First-principles data

Co8MoNb2Ta in P3m1, at 10 GPa by DFT (r2SCAN) (remark: doubtful) → cell volume per atom 12.3 Å³ per atom
corundum-type O3Ti2 by PBE0 → calculated energy band gap 2.50 eV; vs experiment: band gap 0.1 eV (α, approximate value)
CaSO4 (100) on top of TbVO4 (100) by r2SCAN+rVV10 with HSE06 band edges (remark: 4f levels left out) → valence band offset E_v(film) − E_v(substrate) -0.291 eV, conduction band offset E_c(film) − E_c(substrate) 3.47 eV
C4H9CuNO3 in P21/c by r2SCAN+rVV10 → elastic tensor component C44 8.7 GPa, elastic tensor component C55 11.5 GPa, elastic tensor component C66 4.1 GPa, elastic tensor component C15 1.1 GPa, elastic tensor component C25 -5.7 GPa, elastic tensor component C35 -3.5 GPa
GeSnSr4 in R-3m by DFT (LDA) → lowest q = 0 optical phonon frequency ν_opt (minus sign if imaginary) 62.40 cm⁻¹
CoIr2Pd3 in R32, on the lattice of CoNi2Pd3 by DFT (PBEsol) → density of states within about 0.2 eV of the Fermi energy 1.381 states/eV per atom, spin polarization P close to the Fermi level -8.80 %, maximum site-projected spin moment 1.604 μB
B2BaMnO6 in R-3 by r2SCAN+U → V_zz at the Ba nucleus -11.5 ×10²¹ V/m², η_Q(Ba) 0.00, absolute value of the nuclear quadrupole coupling constant of barium 65.8 MHz, maximum barium nuclear quadrupole resonance (NQR) frequency 32.9 MHz, V_zz at the Mn nucleus 0.29 ×10²¹ V/m², η_Q(Mn) 0.00
Ni9Pt2Sb in P-3m1 by DFT (r2SCAN) → mass density 11.87 g cm⁻³, signed distance to the hull of all other phases (positive above) 37 meV/atom, cohesive energy per atom 4.70 eV per atom, D(E_F) 0.94 per eV per atom
CaSe (100) with a PbZrO3 (001) overlayer by r2SCAN+rVV10 → interfacial work of separation 1.43 J m-2, minimum atom–atom distance between film and substrate 2.51 Å, dipole potential step across the interface -0.972 eV
AgCuHf in P4/nmm by DFT (r2SCAN) → net magnetization 0.080 T, Fermi-level spin polarization 0.0 %
rhabdophane-type O4PSm in P6422, at 600 K by DFT (r2SCAN) → cubic force at classical thermal amplitudes (% of harmonic) 18, 4ph percentage of the scattering rate of heat-carrying modes 14, 100 × κ_C/(κ_P + κ_C) 17
FLuO in R-3m by DFT (r2SCAN) → mass density 9.39 g cm⁻³, signed distance to the hull of all other phases (positive above) 18 meV/atom, cohesive energy per atom 6.81 eV per atom
Nb3CTe3 in P21/m by DFT (r2SCAN) → interband contribution to ε_2 at 3 eV 13, interband contribution to ε_2 at 5 eV 10
C2N2S2Sr in C2/c by r2SCAN+rVV10 → mass density 2.60 g cm⁻³, signed distance to the hull of all other phases (positive above) 143 meV/atom, cohesive energy per atom 5.31 eV per atom
Mg8Pd in I4/mmm by DFT (r2SCAN) → mass density 2.70 g cm⁻³, signed distance to the hull of all other phases (positive above) 47 meV/atom, cohesive energy per atom 2.12 eV per atom, D(E_F) 0.30 per eV per atom
C18H10F2N2O4 in P-1 by r2SCAN+rVV10 → m_e* (15° from [111]) 4.1 mₑ, electron effective mass at 22° from the a axis 9.6 mₑ